Simulation summary

Task: estimate the G0W0 from r2SCAN (with r2SCAN's spin-orbit coupling added) result for La2Si2O7 (C2/m).
Answer: calculated lowest direct G₀W₀ quasiparticle gap including SOC 7.58 eV and calculated offset of the smallest direct gap above the band gap in G0W0 with SOC 0.14 eV

Task: estimate the G0W0 from r2SCAN (with r2SCAN's spin-orbit coupling added) result for monoclinic InSe2 (C2/m).
Answer: calculated lowest direct G₀W₀ quasiparticle gap including SOC 1.37 eV and calculated offset of the smallest direct gap above the band gap in G0W0 with SOC 0.35 eV